Computed values

LaAu4 (space group I4/mmm, no. 139); PBEsol; volume of the conventional unit cell 209.5 Å³; number of formula units Z 2
TiWNi6 (space group P-6m2); r2SCAN; volume of the conventional unit cell (Z = 1) 92.00 Å³; volume per atom 11.50 Å³
Ga7P3Sb4 (space group R3m); PET-MAD-S 1.6+D3(BJ) (machine-learned potential); volume of the conventional unit cell (hexagonal axes) 1035 Å³; number of formula units Z 3
La2Sn2O7 (space group Fd-3m); HSEsol; volume of the conventional unit cell (Z = 8) 1199 Å³; volume per atom 13.62 Å³
CaMg2 (space group P63/mmc, no. 194); PET-MAD (a learned potential that was trained on r2SCAN), at its own relaxed structure and not DFT's; volume of the conventional unit cell 344.6 Å³; number of formula units Z 4
BaSi (space group Cmcm, no. 63); PBE; volume of the conventional unit cell 255.1 Å³; number of atoms in the cell 8
ZrF2 (space group I4/mmm); PET-OMat-S (machine-learned potential); volume of the conventional unit cell (Z = 2) 82.55 Å³; volume per atom 13.76 Å³
Cr2MoO9 (space group Cmmm, no. 65); PET-OMAD-S (machine-learned potential); volume of the conventional unit cell 318.8 Å³; number of atoms in the cell 24
NaBaTiNbO6 (space group F-43m, no. 216); r2SCAN; volume of the conventional unit cell (40 atoms) 501.1 Å³
MnNi7H2 (space group Fm-3m); r2SCAN; volume of the conventional unit cell (40 atoms) 366.0 Å³
Fe2CoCu (space group Pmmm, no. 47); EAM (force field); volume of the conventional unit cell (Z = 1) 46.83 Å³
ScTiAl6 (space group Fm-3m, no. 225); LDA; volume of the conventional unit cell 501.3 Å³; number of atoms in the cell 32
LaTe3 (space group Cmcm, no. 63); r2SCAN0; volume of the conventional unit cell 527.0 Å³; number of atoms in the cell 16
CsTlI2 (space group P-3m1, no. 164); PET-MAD-S 1.6 (machine-learned potential); volume of the conventional unit cell (Z = 1) 201.0 Å³
Ti2MoNi (space group Fm-3m); r2SCAN; volume of the conventional unit cell (16 atoms) 230.5 Å³; volume per atom 14.40 Å³
Ba2InOsO6 (space group Fm-3m); r2SCAN; volume of the conventional unit cell (40 atoms) 558.8 Å³; volume per atom 13.97 Å³